MgPd₂H₂ (I4/mmm)
functional: DFT (r2SCAN)
total spin moment: 0.00 μB/formula unit

SrSn₂As₂ (R-3m)
functional: r2SCAN+rVV10
total spin moment: 0.00 μB/formula unit

BaPtP (P2₁3)
functional: DFT (r2SCAN)
total spin moment: 0.00 μB/formula unit

Cu6CrO8 (Fm-3m)
functional: r2SCAN+U
total spin moment: 2.00 μB/formula unit

TiMn₂S₆ (C2/m)
functional: DFT (r2SCAN)
remark: other calculations of this phase find no net moment
total spin moment: 5.99 μB/formula unit

HfZrMn4 (F-43m)
functional: AM05
remark: another spin order may be lower
total spin moment: 2.70 μB/formula unit

Ni₂PtAu₉ (C2/m)
functional: DFT-PBEsol
total spin moment: 0.37 μB/formula unit

Cs₂GeO₂Se (P-1)
functional: r2SCAN+rVV10
total spin moment: 0.00 μB/formula unit

CsCaBi (P63/mmc)
functional: DFT (r2SCAN)
total spin moment: 0.00 μB/formula unit

Li3Cd28VSe32 (R3m)
functional: r2SCAN+rVV10
total spin moment: 0.00 μB/formula unit

BaSr₄Be₂TiN₆ (P4/nmm)
functional: DFT-PBEsol
total spin moment: 0.00 μB/formula unit

B₂SeS (P3m1)
functional: optB88-vdW
total spin moment: 0.00 μB/formula unit

Mo2AlB2 (P4/mbm)
functional: DFT (r2SCAN)
total spin moment: 0.00 μB/formula unit

RbAuI₂ (I-42m)
functional: r2SCAN+rVV10
total spin moment: 0.00 μB/formula unit

BaIn₂Se₄ (Pnma)
functional: r2SCAN+rVV10
total spin moment: 0.00 μB/formula unit

Cd₂InGe₂N₅ (C222₁)
functional: DFT (r2SCAN)
total spin moment: 0.00 μB/formula unit

CsPrS₂ (R-3m)
functional: PBEsol+SOC
remark: other calculations of this phase find no net moment
total spin moment: 1.95 μB/formula unit

Ba₂MoWO₆ (Fm-3m)
functional: DFT (r2SCAN)
total spin moment: 2.0 μB/formula unit

Re₂Cu₈Al₅ (I4/mmm)
functional: r2SCAN+rVV10
total spin moment: 0.00 μB/formula unit

MgFeCo₂ (R3m)
functional: DFT (r2SCAN)
total spin moment: 5.94 μB/formula unit

Nb₃Hg (P4/nmm)
functional: DFT (r2SCAN)
total spin moment: 0.00 μB/formula unit

Cs4Au7Sn2 (R-3m)
functional: DFT (r2SCAN)
total spin moment: 0.00 μB/formula unit

CuSeS3 (P3m1)
functional: r2SCAN+rVV10
total spin moment: 0.00 μB/formula unit

Sc₂C₃ (I-43d)
functional: DFT (r2SCAN)
total spin moment: 0.00 μB/formula unit

K₇GaAs₂ (C2/m)
functional: DFT (r2SCAN)
total spin moment: 0.00 μB/formula unit

Li5US5 (C2/m)
functional: DFT (r2SCAN)
total spin moment: 0.00 μB/formula unit

HfOSe (P2₁3)
functional: rev-vdW-DF2
total spin moment: 0.00 μB/formula unit

CoVO₃ (Pnma)
functional: r2SCAN+rVV10
total spin moment: 0.00 μB/formula unit

LiTa27O27 (P4/mmm)
functional: DFT (r2SCAN)
total spin moment: 0.00 μB/formula unit

Zr2Ir3Sn (R-3m)
functional: DFT (r2SCAN)
total spin moment: 0.00 μB/formula unit

MgVSe2 (C2/m)
functional: LDA+U
total spin moment: 0.00 μB/formula unit

TiNbN2 (P4/mmm)
functional: DFT (r2SCAN)
total spin moment: 0.00 μB/formula unit